DFT results

Formula	Space group	Functional	Result
Fe4CaBaO7	Cc	PBE+U	unit cell volume 756.1 Å³; number of formula units Z 4
Mo13W2	P-1	r²SCAN	unit cell volume 235.2 Å³; number of formula units Z 1
In10PN	P2/m	GGA-PBEsol	cell volume V 279.7 Å³; number of atoms in the cell 12; volume per atom 23.31 Å³
Zn4S3Te	R3m	PET-MAD-S 1.6 (machine-learned potential)	cell volume (hexagonal axes) 520.5 Å³; number of atoms in the cell 24; volume per atom 21.69 Å³
MgP2O6	P-31m	MS-PBEl	volume of the unit cell (Z = 1) 79.87 Å³; volume per atom 8.875 Å³
Ge2TeSe	Pm	GGA-PBEsol	volume of the conventional unit cell 97.81 Å³; number of formula units Z 1
Ba5Nb4O15	P-3m1	HSEsol	conventional cell volume (24 atoms) 333.6 Å³
GaSr2Si	Amm2	PET-OMAD-S (machine-learned potential)	volume of the conventional unit cell (Z = 2) 226.3 Å³